Calculated properties

compound & space group & case & method & remark & result \\
\hline
tetragonal Zr$_2$ScSi & I$\bar{4}$m2, #119 & in the ScZr$_2$Al lattice & HSE06 & - & min. optical phonon freq. at Γ (imag. as negative) 107.1 cm-1 \\
RbVBr6 & C2/m & - & PBEsol & - & min. optical phonon freq. at Γ (imag. as negative) 24.76 cm-1 \\
trigonal Ge$_5$SnS$_5$Te & P3m1, #156 & - & r2SCAN+rVV10 & doubtful: it relaxed to a cell whose proportions differ from the given one's by over 8% & min. optical phonon freq. at Γ (imag. as negative) 16.25 cm-1 \\
orthorhombic calcium pyroniobate & Cmc2$_1$, #36 & in the Sr$_2$Nb$_2$O$_7$ lattice & HSE06 & - & min. optical phonon freq. at Γ (imag. as negative) -39.45 cm-1 \\
triclinic TlScLi$_2$S$_2$Se$_2$ & P1, #1 & - & PBEsol & - & min. optical phonon freq. at Γ (imag. as negative) 56.54 cm-1 \\
trigonal Al$_2$GaP$_3$ & P3m1, #156 & - & r2SCAN & - & min. optical phonon freq. at Γ (imag. as negative) 87.36 cm-1; isotropic average of the lattice thermal conductivity tensor at 300 K 53.27 W m-1 K-1; phonon thermal conductivity perpendicular to the c-axis at 300 K 61.13 W m-1 K-1; lattice thermal conductivity κ$_L$ along c at 300 K 37.57 W m-1 K-1; average lattice thermal conductivity of the isotopically pure crystal at 300 K 54.48 W m-1 K-1 \\
tetragonal Pd$_6$MgSc & P4/mmm, #123 & - & PET-MAD-S 1.6 (machine-learned potential) & - & min. optical phonon freq. at Γ (imag. as negative) 91.86 cm-1 \\
orthorhombic AuRhCo$_2$Ba$_2$B$_4$ & C222, #21 & - & r2SCAN & - & min. optical phonon freq. at Γ (imag. as negative) 83.46 cm-1 \\
rhombohedral Sc$_2$SbSe & R$\bar{3}$m, #166 & - & r2SCAN & - & min. optical phonon freq. at Γ (imag. as negative) 140.3 cm-1; e-ph resistivity at 300 K (I ∥ ab) 31.74 micro-ohm cm; phonon-limited electrical resistivity ρ$_c$ at 300 K 33.89 micro-ohm cm; dimensionless electron–phonon coupling λ$_{el}$-ph 0.408; electron MFP at 300 K 5.221 nm \\
tetragonal GaZn$_2$Cd & P4/mmm, #123 & - & PBEsol & - & min. optical phonon freq. at Γ (imag. as negative) 59.93 cm-1 \\
rhombohedral cadmium metastannate & - & +1.2% (10$\bar{1}$0) biaxial strain & r2SCAN & - & min. optical phonon freq. at Γ (imag. as negative) 104.7 cm-1; relative permittivity ε$_r$ (electronic contribution, averaged over directions) 4.356; directionally averaged long-wavelength refractive index 2.087 \\
K2Te & Fm-3m & +4.5% uniaxial strain along [001] & PBEsol & - & min. optical phonon freq. at Γ (imag. as negative) 98.97 cm-1 \\